DFT results

## MgLu2S3 [P-3m1]
TM results
unit cell volume (Z = 1): 112.3 Å³

## AgBiHg2Ti4O12 [Immm]
r2SCAN+rVV10 results
unit cell volume: 453.2 Å³
number of atoms in the cell: 40
volume per atom: 11.33 Å³